At the MACE-MPA-0 (machine-learned potential) level, InCu$_4$La [F-43m] shows a unit cell volume of 408.2 Å³ and a number of formula units Z of 4. According to DFT-r2SCAN, strontium nickel niobate (Sr$_3$NiNb$_2$O$_9$) [P-3m1] has a unit cell volume (15 atoms) of 190.8 Å³. According to PET-OMat-S (machine-learned potential), ZrHfN$_2$ [Pmmn] has a unit cell volume of 95.50 Å³ and a number of formula units Z of 2. At the optB88-vdW level, stannite SnCdAg$_2$Se$_4$ shows a unit cell volume of 470.0 Å³ and a number of atoms in the cell of 16. According to r2SCAN+rVV10, CuBaBr$_3$ [P2$_1$/c] has a unit cell volume of 589.4 Å³, a number of formula units Z of 4 and a volume per atom of 29.47 Å³. According to DFT-r2SCAN, Cu$_7$Ti [Fm-3m] has a unit cell volume (Z = 4) of 392.1 Å³. According to optB88-vdW, CdMgTe$_2$ [Pmn2$_1$] has a unit cell volume of 284.2 Å³ and a number of atoms in the cell of 8. According to HSE03, W2MoO6 [P-31m] has a unit cell volume (Z = 1) of 95.74 Å³. According to DFT-r2SCAN, RhAuZn2 [P4/mmm] has a unit cell volume (4 atoms) of 57.52 Å³ and a volume per atom of 14.38 Å³. According to rev-vdW-DF2, Sn4C3Ge [Amm2] has a unit cell volume of 318.8 Å³ and a number of formula units Z of 2. According to DFT-PBEsol, HgCd$_3$Se$_4$ [R3m] has a unit cell volume (hexagonal axes) of 679.5 Å³ and a number of formula units Z of 3. At the r2SCAN+rVV10 level, PtCu$_3$Te$_2$I$_3$ [P-3m1] shows a unit cell volume of 477.7 Å³ and a number of formula units Z of 2. At the DFT-PBEsol level, TiSiO4 [P63mc] shows a unit cell volume of 249.2 Å³ and a number of atoms in the cell of 12. At the PET-MAD-S 1.6 (machine-learned potential) level, palladium diantimonide (PdSb$_2$) [Pnnm] shows a unit cell volume (Z = 2) of 143.9 Å³ and a volume per atom of 23.98 Å³. At the DFT-r2SCAN level, SnCuTb [P6$_3$mc] shows a unit cell volume (6 atoms) of 129.2 Å³. According to DFT-r2SCAN, CaSc2Pd9 [P4/mmm] has a unit cell volume of 193.9 Å³ and a number of atoms in the cell of 12. According to DFT-r2SCAN, NiCo$_3$ [Pm-3m] has a unit cell volume (Z = 1) of 42.79 Å³. According to DFT-r2SCAN, BeRu$_4$Ti$_2$Si [I4$_1$/amd] has a unit cell volume (32 atoms) of 416.3 Å³. According to PET-OMAD-S (machine-learned potential), GeSb2S2Te2 [Imm2] has a unit cell volume (Z = 2) of 381.7 Å³ and a volume per atom of 27.27 Å³. According to DFT-r2SCAN, GaAg$_2$PdSc$_4$ [R-3m] has a unit cell volume (hexagonal axes) of 458.6 Å³ and a number of formula units Z of 3. At the rSCAN level, Nb$_2$SrBaO$_6$ [Fm-3m] shows a unit cell volume of 548.9 Å³ and a number of atoms in the cell of 40. According to DFT-PBEsol, BiZnRbF$_6$ [P312] has a unit cell volume (Z = 1) of 173.0 Å³. According to MACE-MPA-0 (machine-learned potential), Zr$_4$HgC$_2$Bi [P-6m2] has a unit cell volume of 147.3 Å³ and a number of atoms in the cell of 8. According to r2SCAN+rVV10, Ag$_2$TlICl$_6$ [P1] has a unit cell volume (Z = 1) of 265.2 Å³.